Simulation summary

optPBE-vdW predicts that monoclinic Mg2Cd2HgSeTe4 (Cm, monoclinic) has a unit cell volume (20 atoms) of 690.3 Å³ and a volume per atom of 34.51 Å³.
r²SCAN+rVV10 predicts that orthorhombic strontium nickel oxide SrNiO3 (Pnma, orthorhombic) has a unit cell volume (Z = 4) of 236.8 Å³ and a volume per atom of 11.84 Å³.
r2SCAN meta-GGA gives Zr5In3 (P63/mcm) a volume of the conventional unit cell (Z = 2) of 368.5 Å³ and a volume per atom of 23.03 Å³.
r²SCAN+U predicts that CuTcO4Br (C2/m) has a unit cell volume (Z = 4) of 483.0 Å³.
r2SCAN meta-GGA predicts that Nb3V3Sn2 (R32) has a conventional cell volume (hexagonal axes, 24 atoms) of 411.6 Å³.
PBE+D3 predicts that tetragonal BaO2 (I4/mmm) has a conventional cell volume of 99.30 Å³ and a number of formula units Z of 2.
PET-OMat-S+D3(BJ) (machine-learned potential) gives tetragonal ordered ZnTe0.5S0.5 (P-4m2, tetragonal) a volume of the conventional unit cell (4 atoms) of 94.49 Å³.
AM05 gives Cs2CdGe3Se8 (P212121) a unit cell volume (Z = 4) of 1924 Å³.